First-principles data

ScYK$_2$O$_4$ in R$\bar{3}$m was studied in DFT-r2SCAN, where its magnetic moment equals 0.00 μB/formula unit.
Ta$_3$LaB$_2$ in P6/mmm was studied in r²SCAN+rVV10, where its magnetic moment equals 0.00 μB/formula unit.
Within DFT-r2SCAN, ReNb$_2$ in I4/mmm is found to have a magnetic moment of 0.00 μB/formula unit.
HgLi$_2$GeSe$_2$S$_2$ in C2 was studied in DFT-r2SCAN, where its magnetic moment equals 0.00 μB/formula unit.
MoSc$_2$O$_6$ in P4$_2$/mnm was studied in r²SCAN+U, where its magnetic moment equals 0.00 μB/formula unit.
Heusler Ni2MnSn in Fm-3m was studied in DFT-r2SCAN, where its magnetic moment equals 4.44 μB/formula unit.
Cu$_3$Lu$_3$Sb$_4$ in I$\bar{4}$3d was studied in DFT-r2SCAN, where its magnetic moment equals 0.00 μB/formula unit.
NiGa3 in Cmmm was studied in DFT-r2SCAN, where its magnetic moment equals 0.00 μB/formula unit.
Within DFT-r2SCAN, Co7Al8 in P4/m (remark: the magnetic order is undecided) is found to have a magnetic moment of 0.00 μB/formula unit.
Within DFT-r2SCAN, GeNbO in P$\bar{4}$2$_1$m is found to have a magnetic moment of 0.00 μB/formula unit.
Within r²SCAN+U, TiCr$_2$Sr$_3$O$_9$ in C2 is found to have a magnetic moment of 0.00 μB/formula unit.
Within DFT-HSE06, cesium lanthanum double tungstate in P4/nnc is found to have a magnetic moment of 0.00 μB/formula unit.